Ba3Pd2Sn4 (C2/m) by DFT (r2SCAN) (remark: metallic, and in good metals electrons carry most of the heat) → Pugh's ductility index (B/G) 2.13, longitudinal acoustic velocity 3.31 km/s, transverse speed of sound 1.78 km/s, average sound speed v_avg 1.99 km/s, TD 186 K, minimum phonon thermal conductivity 0.38 W/(m K)
Zr₆CuSe₂ (P6̄2m, #189) by DFT (r2SCAN) (remark: metallic, and in good metals electrons carry most of the heat) → Pugh's ductility index (B/G) 1.94, longitudinal acoustic velocity 5.40 km/s, transverse speed of sound 2.98 km/s, average sound speed v_avg 3.32 km/s, TD 366 K, minimum phonon thermal conductivity 0.87 W/(m K)
La₂Mg₃Al (R3̄m, #166) by DFT (r2SCAN) (remark: metallic, and in good metals electrons carry most of the heat) → Pugh's ductility index (B/G) 1.62, longitudinal acoustic velocity 4.51 km/s, transverse speed of sound 2.62 km/s, average sound speed v_avg 2.91 km/s, TD 291 K, minimum phonon thermal conductivity 0.61 W/(m K)
Ba₂TaN₃ (C2/c, #15) by DFT (r2SCAN) → Pugh's ductility index (B/G) 2.11, longitudinal acoustic velocity 3.99 km/s, transverse speed of sound 2.15 km/s, average sound speed v_avg 2.40 km/s, TD 262 K, minimum phonon thermal conductivity 0.62 W/(m K)
Ba₂PdPt₃ (R3̄m, #166) by DFT (r2SCAN) (remark: metallic, and in good metals electrons carry most of the heat) → Pugh's ductility index (B/G) 2.80, longitudinal acoustic velocity 3.54 km/s, transverse speed of sound 1.74 km/s, average sound speed v_avg 1.96 km/s, TD 210 K, minimum phonon thermal conductivity 0.51 W/(m K)
AgZn₂AlSe₄ (I4̄2m, #121) by DFT (r2SCAN) → Pugh's ductility index (B/G) 2.62, longitudinal acoustic velocity 4.31 km/s, transverse speed of sound 2.17 km/s, average sound speed v_avg 2.43 km/s, TD 252 K, minimum phonon thermal conductivity 0.58 W/(m K)
CaPdSn (P-62m) by DFT (r2SCAN) (remark: metallic, and in good metals electrons carry most of the heat) → Pugh's ductility index (B/G) 2.41, longitudinal acoustic velocity 4.21 km/s, transverse speed of sound 2.18 km/s, average sound speed v_avg 2.44 km/s, TD 258 K, minimum phonon thermal conductivity 0.60 W/(m K)
Sc₄Au₂O (I4/mmm, #139) by DFT (r2SCAN) (remark: metallic, and in good metals electrons carry most of the heat) → Pugh's ductility index (B/G) 4.80, longitudinal acoustic velocity 4.32 km/s, transverse speed of sound 1.74 km/s, average sound speed v_avg 1.97 km/s, TD 222 K, minimum phonon thermal conductivity 0.62 W/(m K)